With SevenNet-l3i5 (machine-learned potential), we obtain for NiAu2CuSn2 [Immm] a unit-cell volume (Z = 2) of 221.2 Å³ and a volume per atom of 18.43 Å³.
Calculations on Cs2SrRuO6 [Fm-3m] with DFT (PBEsol) yield a unit-cell volume (40 atoms) of 652.7 Å³.
With DFT (r2SCAN), we obtain for AgInS2 [Pmn21] a unit-cell volume of 199.7 Å³, a number of atoms in the cell of 8 and a volume per atom of 24.96 Å³.
Calculations on InLaPt4 [F-43m] with DFT (r2SCAN) yield a unit-cell volume of 456.1 Å³ and a number of atoms in the cell of 24.
With PET-OMat-S (machine-learned potential), we obtain for Li2GeSTe2 [P3m1] a unit-cell volume (Z = 1) of 132.3 Å³.
Calculations on MgPdTe [F-43m] with DFT (r2SCAN) yield a unit-cell volume of 257.4 Å³, a number of formula units Z of 4 and a volume per atom of 21.45 Å³.
Calculations on CsRbOsO4 [I-4] with SOGGA11-X yield a unit-cell volume (Z = 2) of 384.8 Å³.
With PET-OMat-S (machine-learned potential), we obtain for Ga8Al2AsPSb8 [Cm] a unit-cell volume (40 atoms) of 1141 Å³.
Calculations on Ni2PdPt3Sb6 [R-3] with DFT (PBEsol) yield a unit-cell volume (hexagonal axes, 36 atoms) of 694.6 Å³ and a volume per atom of 19.30 Å³.
With hybrid DFT (HSE06), we obtain for Ag2HgSiS2Se2 [Fmm2] a unit-cell volume of 778.0 Å³ and a number of formula units Z of 4.
Calculations on Hf3SSe3Te2 [Cm] with r2SCAN+D3(BJ) yield a unit-cell volume of 481.4 Å³ and a number of atoms in the cell of 18.
With DFT (r2SCAN), we obtain for RbAl2F7 [P2/m] a unit-cell volume of 140.2 Å³ and a number of formula units Z of 1.
With DFT (r2SCAN), we obtain for SrPb5Se6 [C2/m] a unit-cell volume (Z = 2) of 714.7 Å³.
With DFT (PBEsol), we obtain for HfSn3Ge2Si2O16 [P1] a unit-cell volume (Z = 1) of 415.7 Å³ and a volume per atom of 17.32 Å³.
Calculations on KLuIn2Br6 [R3] with PET-OMat-S (machine-learned potential) yield a unit-cell volume (hexagonal axes) of 1174 Å³ and a number of atoms in the cell of 30.
With DFT (r2SCAN), we obtain for Cu2ZnPbS4 [I-42m] a unit-cell volume (16 atoms) of 330.3 Å³.